Simulation summary

r2SCAN+U predicts that NiCuK2F6 [P4/mmm] has an E above hull of 19 meV per atom, a density of states at the Fermi level of 0.11 per eV per atom, a Sommerfeld parameter γ from the bare DOS at EF of 2.7 mJ/(mol K²) and a calculated density of 4.05 g/cm³.
r2SCAN+U predicts that NbCrBa2O6 [P6_3/mmc] has a V(300 K) of 13.65 Å3/atom, a density at 300 K of 6.27 g/cm³, a bulk modulus without zero-point or thermal effects of 149 GPa, a bulk modulus (0 K) of 145 GPa, a bulk modulus (300 K) of 142 GPa and a Cp(300 K) of 203 J/(mol K).
DFT (r2SCAN) predicts that MgSrBa6 [I4/mmm] has an E above hull of 61 meV per atom, an atomisation energy per atom of 1.94 eV/atom, a density of states at the Fermi level of 0.78 per eV per atom, a Sommerfeld parameter γ from the bare DOS at EF of 14.72 mJ/(mol K²) and a calculated density of 3.30 g/cm³.
Measurements on PbF2 (Fm-3m) find a linear thermal expansion coefficient of 29 10⁻⁶/K (β, 300 K), a Grüneisen parameter of 0.8 (fluorite, low-temperature limit), a heat capacity of 74.27 J/(mol K) (beta, 298.15 K) and a standard entropy of 114.43 J/(mol K) (beta). DFT-PBEsol predicts that PbF2 [Fm-3m] has a directionally averaged linear coefficient of thermal expansion (CTE) at 300 K of 25.39 ppm/K, a mode-averaged Grüneisen parameter at T = 300 K of 2.569, an isobaric heat capacity at 300 K of 74.97 J/(mol K) and an entropy at 298.15 K of 110.43 J/(mol K).